compound; space group; system; theory; remark; result
Zn2AlO2N; Cmc21; p-type transport; HSE06 + SOC; -; peak τ-scaled power factor σS²/τ at room temperature under the constraint abs(S) ≥ 100 μV K⁻¹ 8.0 ×10¹⁰ W/(m K² s)
SrAu2Si2; I4/mmm; -; r2SCAN; -; "modulus of rigidity 20.3 GPa; elastic modulus (E) 56.1 GPa; Poisson's ratio 0.38; calculated density 8.65 g/cm³; bulk modulus 80.3 GPa; A^U 0.18"
TiNb2Te6; C2/m; -; r2SCAN+rVV10; -; "d ln μ/d ln V of the magnetic moment μ 9.87; bulk modulus 23.7 GPa"
AgTaMoO6; P-31c; -; r2SCAN; -; heat of formation -2.09 eV/atom
indium gallium zinc oxide; Cmcm; Al dopant on a Zn site, under the most favorable growth conditions for the defect; r2SCAN with HSE06 band edges; further charges may be stable; ΔEf(q = +1) with the Fermi energy at the VBM -2.15 eV
CaHBr (001) [P4/nmm]/Sb2Se3 (100) [Pnma] heterostructure; -; -; r2SCAN+rVV10 with HSE06 band edges; -; "valence band offset ΔEv (positive if lower in Sb2Se3) -1.75 eV; conduction band offset ΔEc (positive if lower in Sb2Se3) 2.07 eV"
Mn3B4; Immm; -; PBEsol; -; "current-weighted average electron MFP ⟨ℓ⟩ at room temperature 3.2 nm; spin polarisation of the current towards the majority spin -36 %"
ScGeTaO6; P42nm; -; r2SCAN; -; "number of electrons in occupied 5d states per Ta atom 2.3; normalized first moment of the occupied Ta 5d projected density of states about the VBM -4.08 eV; number of electrons in occupied 2p states per O atom 5.0; normalized first moment of the occupied O 2p projected density of states about the VBM -2.78 eV"